Calculated properties

Compound, Symmetry, Functional, Result
LiPa9O20, P-1, r2SCAN, size of the spin moment per protactinium atom with spin-orbit interaction included 0.37 μ_B; net μ_spin (SOC) 4.55 μB per formula unit
Ca2Rh3Au, R-3m, r2SCAN, size of the spin moment per rhodium atom with spin-orbit interaction included 0.28 μ_B
Tl3CrF6, P21/c, r2SCAN+U, size of the spin moment per chromium atom with spin-orbit interaction included 2.41 μ_B; net μ_spin (SOC) 3.00 μB per formula unit
NaYUS4, Imma, r2SCAN+rVV10, size of the spin moment per uranium atom with spin-orbit interaction included 1.81 μ_B